Calculated properties

## ZrHfO4 (I-4m2)
PBEsol results
volume of the unit cell (12 atoms): 168.7 Å³

## Sc4PtAg2In (R-3m)
r2SCAN results
volume of the unit cell (hexagonal axes, Z = 3): 477.6 Å³

## FeB-type CuLa
r2SCAN results
cell volume V: 197.0 Å³
number of atoms in the cell: 8

## rhombohedral Cd4RbP2As (R-3m, No. 166)
MS-PBEl results
conventional cell volume (hexagonal axes): 636.5 Å³
number of atoms in the cell: 24

## orthorhombic NiLa2P (Cmcm, No. 63)
r2SCAN+rVV10 results
conventional cell volume (Z = 4): 416.6 Å³

## Te2Cl (C2/m)
r2SCAN+D4 results
cell volume V: 385.8 Å³
number of atoms in the cell: 12
volume per atom: 32.15 Å³

## orthorhombic TiHf2O5 (Cmc2_1, No. 36)
HSE06 results
cell volume V: 439.6 Å³
number of formula units Z: 4

## MoSn2 (P6222)
LDA results
unit cell volume (Z = 3): 168.4 Å³

## rhombohedral Pt3B2 (R-3c, No. 167)
PBEsol results
volume of the unit cell (hexagonal axes): 362.6 Å³
number of atoms in the cell: 30

## hexagonal TiO (P-6m2, No. 187)
PW91 results
unit cell volume (Z = 1): 19.59 Å³
volume per atom: 9.795 Å³

## Sc2Pt3Sn (P-3m1)
r2SCAN results
unit cell volume (12 atoms): 213.7 Å³

## cubic GaLiCs2F6 (Fm-3m, No. 225)
LDA results
unit-cell volume: 571.1 Å³
number of atoms in the cell: 40